{"formula": "Al2FeLa6", "sg": "#189", "xc": "r2SCAN", "nearest neighbours (La–Fe) [Å]": 3.01, "nearest neighbours (La–Al) [Å]": 3.25}
{"formula": "SnIrTe4", "sg": "#12", "case": "+3% strain applied along the [001] axis", "xc": "PBEsol", "lowest optical phonon at the zone centre (negative if imaginary) [cm⁻¹]": 56.55}
{"formula": "ZrRhPdAu", "sg": "Pmmm", "xc": "LDA", "volume [Å³/atom]": 16}
{"formula": "Zn2Au8Cu", "sg": "#12", "xc": "r2SCAN", "interband ε2 (0.5 eV)": 110, "interband ε2 (0.75 eV)": 40, "interband ε2 (1 eV)": 21, "interband ε2 (1.25 eV)": 12, "interband ε2 (1.5 eV)": 6.6, "interband ε2 (2 eV)": 4.1}
{"formula": "In2ZnCl2F2", "sg": "#12", "xc": "r2SCAN+rVV10 shifted to the HSE06 gap", "refractive index at long wavelengths": 2.19, "electronic permittivity": 4.78, "refractive index at 589 nm": 2.43, "birefringence at long wavelengths": 0.316, "birefringence at 589 nm": 0.555, "onset of direct absorption at 1 per μm [eV]": 2.22}
{"formula": "CeNbO4", "sg": "C2/c", "case": "(11-1) surface, ending in O over Ce, from the bulk band edges", "xc": "HSE06", "surface ionization energy [eV]": 4.0}
{"formula": "ZnRh2Si", "sg": "#123", "xc": "r2SCAN", "plasma frequency [eV]": 5.45, "rms Fermi velocity [×10⁵ m/s]": 6.70, "resistivity times mean free path [×10⁻¹⁶ Ω m²]": 12.8, "lowest plasma frequency [eV]": 5.10, "highest plasma frequency [eV]": 6.10, "resistivity times mean free path along best axis [×10⁻¹⁶ Ω m²]": 8.72}
{"formula": "zinc-blende GaAs", "sg": "#216", "case": "interstitial P, growth conditions giving the lowest defect formation energy", "xc": "r2SCAN with HSE06 band edges", "formation energy with Fermi level in mid gap [eV]": 3.72}